Formula; Symmetry; System; Method; Remark; Result
SnSrBa; Pnma, no. 62; negative charge carriers (e⁻); r²SCAN+SOC; The undoped crystal's own electrons and holes change the coefficient by 10 μV/K or more up to 10¹⁹ per cm³ at 600 K and up to 10²⁰ at 900 K, and the second set's often at heavier doping and lower temperature too. Those values hang on the gap, and on giving electrons and holes the same relaxation time. r2SCAN usually makes a gap too narrow. HSE06 gives these bands a gap of 0.33 eV; "S at carrier concentration 1e+18 cm⁻³ and T = 900 K -89 uV/K; S at carrier concentration 1e+19 cm⁻³ and T = 900 K -161 uV/K; S at carrier concentration 1e+20 cm⁻³ and T = 900 K -224 uV/K; S at carrier concentration 1e+21 cm⁻³ and T = 900 K -102 uV/K"
MgSnO3; I4/mcm; electrons; r²SCAN+SOC; -; "S at carrier concentration 1e+18 cm⁻³ and T = 900 K -466 uV/K; S at carrier concentration 1e+19 cm⁻³ and T = 900 K -272 uV/K; S at carrier concentration 1e+20 cm⁻³ and T = 900 K -106 uV/K"
TlF; Pbcm, no. 57; hole-type charge carriers; HSE06+SOC; -; "S at carrier concentration 1e+18 cm⁻³ and T = 900 K 857 uV/K; S at carrier concentration 1e+19 cm⁻³ and T = 900 K 659 uV/K; S at carrier concentration 1e+20 cm⁻³ and T = 900 K 461 uV/K; S at carrier concentration 1e+21 cm⁻³ and T = 900 K 265 uV/K"
AlGaCu2Se2S2; C2, no. 5; hole-type charge carriers; r²SCAN+SOC; -; "S at carrier concentration 1e+18 cm⁻³ and T = 900 K 773 uV/K; S at carrier concentration 1e+19 cm⁻³ and T = 900 K 578 uV/K; S at carrier concentration 1e+20 cm⁻³ and T = 900 K 382 uV/K; S at carrier concentration 1e+21 cm⁻³ and T = 900 K 200 uV/K"
CdYb2Sb2; Cmc21, no. 36; negative charge carriers (e⁻); r²SCAN+SOC; The undoped crystal's own electrons and holes change the coefficient by 10 μV/K or more up to 10²⁰ per cm³ at 300 K, up to 10²¹ at 600 K and up to 10²¹ at 900 K, and the second set's often at heavier doping and lower temperature too. Those values hang on the overlap, and on giving electrons and holes the same relaxation time. r2SCAN can close a real gap. HSE06 gives these bands no gap; "S at carrier concentration 1e+18 cm⁻³ and T = 900 K -79 uV/K; S at carrier concentration 1e+19 cm⁻³ and T = 900 K -79 uV/K; S at carrier concentration 1e+20 cm⁻³ and T = 900 K -79 uV/K; S at carrier concentration 1e+21 cm⁻³ and T = 900 K -72 uV/K"
Sc2YN3; P-3m1, no. 164; hole-type charge carriers; r²SCAN+SOC; The undoped crystal's own electrons and holes change the coefficient by 10 μV/K or more up to 10¹⁹ per cm³ at 600 K and up to 10²⁰ at 900 K, and the second set's often at heavier doping and lower temperature too. Those values, of which some even have their sign reversed, hang on the gap, and on giving electrons and holes the same relaxation time. r2SCAN usually makes a gap too narrow. HSE06 gives these bands a gap of 0.90 eV; "S at carrier concentration 1e+18 cm⁻³ and T = 900 K -94 uV/K; S at carrier concentration 1e+19 cm⁻³ and T = 900 K 54 uV/K; S at carrier concentration 1e+20 cm⁻³ and T = 900 K 250 uV/K; S at carrier concentration 1e+21 cm⁻³ and T = 900 K 107 uV/K"
AlBaSiH; P3m1, no. 156; hole-type charge carriers; r²SCAN+SOC; The undoped crystal's own electrons and holes change the coefficient by 10 μV/K or more up to 10¹⁹ per cm³ at 900 K, and the second set's often at heavier doping and lower temperature too. Those values hang on the gap, and on giving electrons and holes the same relaxation time. r2SCAN usually makes a gap too narrow. HSE06 gives these bands a gap of 1.18 eV; "S at carrier concentration 1e+18 cm⁻³ and T = 900 K 238 uV/K; S at carrier concentration 1e+19 cm⁻³ and T = 900 K 520 uV/K; S at carrier concentration 1e+20 cm⁻³ and T = 900 K 338 uV/K; S at carrier concentration 1e+21 cm⁻³ and T = 900 K 180 uV/K"
Sc2Se3; C2/m, no. 12; hole-type charge carriers; HSE06+SOC; -; "S at carrier concentration 1e+18 cm⁻³ and T = 900 K 589 uV/K; S at carrier concentration 1e+19 cm⁻³ and T = 900 K 394 uV/K; S at carrier concentration 1e+20 cm⁻³ and T = 900 K 206 uV/K; S at carrier concentration 1e+21 cm⁻³ and T = 900 K 79 uV/K"
CaO2; I4/mmm, no. 139; negative charge carriers (e⁻); r²SCAN+SOC; -; "S at carrier concentration 1e+18 cm⁻³ and T = 900 K -852 uV/K; S at carrier concentration 1e+19 cm⁻³ and T = 900 K -654 uV/K; S at carrier concentration 1e+20 cm⁻³ and T = 900 K -456 uV/K; S at carrier concentration 1e+21 cm⁻³ and T = 900 K -268 uV/K"
AlPt5P; P4/mmm, no. 123; hole-type charge carriers; HSE06+SOC; -; "S at carrier concentration 1e+18 cm⁻³ and T = 900 K 1 uV/K; S at carrier concentration 1e+19 cm⁻³ and T = 900 K 1 uV/K; S at carrier concentration 1e+20 cm⁻³ and T = 900 K 2 uV/K; S at carrier concentration 1e+21 cm⁻³ and T = 900 K 11 uV/K"
K3Nb3O12B2; P31m, no. 157; hole-type charge carriers; r²SCAN+SOC; The holes are so heavy that they may hop rather than move in bands, which the calculation assumes; "S at carrier concentration 1e+18 cm⁻³ and T = 900 K 922 uV/K; S at carrier concentration 1e+19 cm⁻³ and T = 900 K 724 uV/K; S at carrier concentration 1e+20 cm⁻³ and T = 900 K 526 uV/K; S at carrier concentration 1e+21 cm⁻³ and T = 900 K 328 uV/K"
ScYTeO6; P-31c, no. 163; hole-type charge carriers; HSE06+SOC; The holes are so heavy that they may hop rather than move in bands, which the calculation assumes; "S at carrier concentration 1e+18 cm⁻³ and T = 900 K 898 uV/K; S at carrier concentration 1e+19 cm⁻³ and T = 900 K 700 uV/K; S at carrier concentration 1e+20 cm⁻³ and T = 900 K 501 uV/K; S at carrier concentration 1e+21 cm⁻³ and T = 900 K 302 uV/K"